Simulation summary

Calculations on BaPbHf2O6 in Imm2 with PBEsol yield a calculated minimum direct band gap of 3.855 eV. With r²SCAN, we obtain for Al$_2$Au$_5$Ag$_5$ in #12 a CIELAB lightness of 89, a color coordinate a* of 3, a CIELAB b* (+ yellow, − blue) of 6 and a CIELAB chroma C* of 7. Calculations on a R$\bar{3}$m Ba$_2$PCl(10$\bar{1}$1)/Pnma Cs$_2$S(001) junction with r²SCAN+rVV10 yield a work of separation (WoS) of 0.54 J/m², a shortest distance across the interface of 3.07 angstrom and an interfacial dipole shift of 0.88 eV. Calculations on Pnma YScO3(100) on Immm Na2PtO2(001) with r²SCAN+rVV10 with HSE06 band edges yield a valence band lineup (film measured from the substrate) of -1.73 eV and a conduction band lineup (film measured from the substrate) of 1.38 eV. Calculations on the point defect $\mathrm{As_{Se}}$ in Ba$_2$TeSe$_2$ in #139 with r²SCAN+rVV10 with HSE06 band edges yield a zero-phonon line energy E$_{ZPL}$ for capture of an electron by the defect with charge 0 of 1.13 eV, a reorganisation energy λ for electron capture by a centre of charge 0 of 0.40 eV, a mean phonon energy ħω for electron capture at q = 0 of 14 meV, a HR factor S, lower limit (e⁻ capture, charge state 0) of 27.9, a classical barrier height E$_b$ for radiationless electron capture at defect charge 0 of 0.34 eV and a luminescence band maximum for radiative capture of an electron by the defect with charge 0 of 0.74 eV. Calculations on beta-Co$_2$As$_2$O$_7$ in #12 (P = 15 GPa) with HISS (remark: doubtful: the cells may be in different spin or electronic states, so their differences needn't come from the stated change) yield a lowest ω$_{opt}$(Γ) (< 0 if imaginary) of -531.4 cm^-1. With PET-OMAD-S (machine-learned potential), we obtain for Ca$_4$Na$_4$AsP$_3$ in #215 a polycrystalline transverse sound velocity of 3.034 km s⁻¹ and a Θ$_D$ (elastic) of 340.8 K. With PBEsol, we obtain for PbAgTeF in #129 (P = 1.5 GPa) a lowest ω$_{opt}$(Γ) (< 0 if imaginary) of 41.83 cm^-1, an average high-frequency dielectric constant of 12.23 and a direction-averaged n(0) of 3.497.